Compound; Symmetry; Functional; Remark; Result
Sr7Hf(BO3)6; R-3; DFT-r2SCAN; -; elastic constant (C15) 3.5 GPa
tetragonal intermetallic Sc4RuCu3; P4/mmm, no. 123; DFT-r2SCAN; -; "elastic constant (C11) 171 GPa; elastic constant (C12) 81.0 GPa; elastic constant (C13) 74.7 GPa; elastic constant (C33) 152 GPa; elastic constant (C44) 48.6 GPa; elastic constant (C66) 51.0 GPa"
monoclinic titanium niobium carbide TiNb5C5; C2/m, no. 12; DFT-r2SCAN; -; elastic constant (C46) 0.4 GPa
monoclinic manganese palladium oxide MnPdO4; P2_1/c, no. 14; r2SCAN+U; -; "elastic constant (C11) 378 GPa; elastic constant (C12) 175 GPa; elastic constant (C13) 139 GPa; elastic constant (C22) 279 GPa; elastic constant (C23) 143 GPa; elastic constant (C33) 417 GPa"
Ca2Ni21B6; Fm-3m; DFT-r2SCAN; -; "elastic constant (C11) 302 GPa; elastic constant (C12) 150 GPa; elastic constant (C44) 86.9 GPa"
CaMn6As4; P-6m2; DFT-r2SCAN; -; "elastic constant (C11) 129 GPa; elastic constant (C12) 34.0 GPa; elastic constant (C13) 30.6 GPa; elastic constant (C33) 139 GPa; elastic constant (C44) 43.3 GPa"
monoclinic intermetallic HfZn11Al; C2/m, no. 12; DFT-r2SCAN; -; elastic constant (C46) -1.6 GPa
monoclinic lead titanium oxide Pb4TiO6; Cc, no. 9; DFT-r2SCAN; -; elastic constant (C46) 1.0 GPa
CaYZnAl; F-43m; DFT-r2SCAN; -; "elastic constant (C11) 80.2 GPa; elastic constant (C12) 37.4 GPa; elastic constant (C44) 50.7 GPa"
orthorhombic silver gallium oxide AgGaO2; Pna2_1, no. 33; DFT-r2SCAN; -; "elastic constant (C11) 115 GPa; elastic constant (C12) 98.4 GPa; elastic constant (C13) 101 GPa; elastic constant (C22) 183 GPa; elastic constant (C23) 109 GPa; elastic constant (C33) 136 GPa"
antiperovskite Pr3InN; Pm-3m, no. 221; r2SCAN+rVV10; -; "elastic constant (C11) 165 GPa; elastic constant (C12) 37.8 GPa; elastic constant (C44) 50.8 GPa"
hexagonal intermetallic Zr3NiRh2Zn3; P-62m, no. 189; DFT-r2SCAN; -; "elastic constant (C11) 196 GPa; elastic constant (C12) 121 GPa; elastic constant (C13) 136 GPa; elastic constant (C33) 173 GPa; elastic constant (C44) 66.5 GPa"
orthorhombic intermetallic ZrTa3; Cmmm, no. 65; DFT-r2SCAN; -; "elastic constant (C44) 37.2 GPa; elastic constant (C55) 53.5 GPa; elastic constant (C66) 57.3 GPa"
SrCu3S3; P63/m; DFT-r2SCAN; -; "elastic constant (C11) 39.7 GPa; elastic constant (C12) 34.8 GPa; elastic constant (C13) 43.1 GPa; elastic constant (C33) 148 GPa; elastic constant (C44) 25.9 GPa"
V3W2; C2/m; DFT-r2SCAN; -; "elastic constant (C44) 76.3 GPa; elastic constant (C55) 83.2 GPa; elastic constant (C66) 64.3 GPa; elastic constant (C15) 9.4 GPa; elastic constant (C25) -13.1 GPa; elastic constant (C35) 8.2 GPa"
WFe4Ru; F-43m; DFT-r2SCAN; -; "elastic constant (C11) 304 GPa; elastic constant (C12) 164 GPa; elastic constant (C44) 114 GPa"
hexagonal intermetallic Pt2HfGa; P6_3/mmc, no. 194; DFT-r2SCAN; -; "elastic constant (C11) 313 GPa; elastic constant (C12) 168 GPa; elastic constant (C13) 129 GPa; elastic constant (C33) 332 GPa; elastic constant (C44) 62.5 GPa"
orthorhombic intermetallic Ca3Zn9In2; Immm, no. 71; DFT-r2SCAN; -; "elastic constant (C11) 120 GPa; elastic constant (C12) 53.9 GPa; elastic constant (C13) 16.9 GPa; elastic constant (C22) 68.5 GPa; elastic constant (C23) 43.6 GPa; elastic constant (C33) 120 GPa"
brownmillerite Ca2MnGaO5; Pnma, no. 62; r2SCAN+U; -; "elastic constant (C11) 214 GPa; elastic constant (C12) 107 GPa; elastic constant (C13) 79.4 GPa; elastic constant (C22) 176 GPa; elastic constant (C23) 130 GPa; elastic constant (C33) 210 GPa"
monoclinic niobium phosphide Nb7P4; C2/m, no. 12; DFT-r2SCAN; -; "elastic constant (C11) 343 GPa; elastic constant (C12) 146 GPa; elastic constant (C13) 151 GPa; elastic constant (C22) 330 GPa; elastic constant (C23) 141 GPa; elastic constant (C33) 350 GPa"
Er2ZrS5; Pnma; DFT-r2SCAN; -; "elastic constant (C44) 51.9 GPa; elastic constant (C55) 55.7 GPa; elastic constant (C66) 48.9 GPa"
orthorhombic barium erbium copper selenide BaErCuSe3; Cmcm, no. 63; r2SCAN+rVV10; -; "elastic constant (C44) 16.3 GPa; elastic constant (C55) 32.2 GPa; elastic constant (C66) 44.8 GPa"
tetragonal intermetallic BaMgGa; P4/nmm, no. 129; DFT-r2SCAN; -; "elastic constant (C11) 59.9 GPa; elastic constant (C12) 10.7 GPa; elastic constant (C13) 18.1 GPa; elastic constant (C33) 33.2 GPa; elastic constant (C44) 15.9 GPa; elastic constant (C66) 21.5 GPa"
C2HAg2ClN2S2; P21/c; r2SCAN+rVV10; -; "elastic constant (C11) 26.3 GPa; elastic constant (C12) 21.5 GPa; elastic constant (C13) 16.7 GPa; elastic constant (C22) 34.4 GPa; elastic constant (C23) 25.5 GPa; elastic constant (C33) 88.2 GPa"
orthorhombic strontium zinc oxide Sr2ZnO3; Pnma, no. 62; DFT-r2SCAN; -; "elastic constant (C44) 51.8 GPa; elastic constant (C55) 59.5 GPa; elastic constant (C66) 59.3 GPa"
monoclinic potassium lithium thulium fluoride KLiTmF5; P2_1/c, no. 14; DFT-r2SCAN; -; "elastic constant (C44) 29.2 GPa; elastic constant (C55) 42.3 GPa; elastic constant (C66) 26.8 GPa; elastic constant (C15) 8.1 GPa; elastic constant (C25) 4.0 GPa; elastic constant (C35) 16.8 GPa"
ZnSnAsP; Cc; DFT-r2SCAN; -; elastic constant (C46) 0.1 GPa
orthorhombic intermetallic Sc2Ag4Zn3; Fmmm, no. 69; DFT-r2SCAN; elastically unstable; "elastic constant (C44) 48.2 GPa; elastic constant (C55) -14.1 GPa; elastic constant (C66) 48.5 GPa"
rhombohedral platinum sulfide PtS2; R-3m, no. 166; r2SCAN+rVV10; -; "elastic constant (C11) 190 GPa; elastic constant (C12) 63.7 GPa; elastic constant (C13) 22.5 GPa; elastic constant (C33) 28.5 GPa; elastic constant (C44) 12.7 GPa; elastic constant (C14) 2.3 GPa"
monoclinic lanthanum silver indium fluoride LaAg2InF8; P2/m, no. 10; DFT-r2SCAN; -; elastic constant (C46) -0.6 GPa
monoclinic Zn2NiAsO6; C2/c, no. 15; r2SCAN+U; -; "elastic constant (C44) 101 GPa; elastic constant (C55) 45.8 GPa; elastic constant (C66) 27.3 GPa; elastic constant (C15) 9.0 GPa; elastic constant (C25) 24.5 GPa; elastic constant (C35) -15.2 GPa"
cubic intermetallic HfZrNb4; F-43m, no. 216; DFT-r2SCAN; -; "elastic constant (C11) 183 GPa; elastic constant (C12) 127 GPa; elastic constant (C44) 26.0 GPa"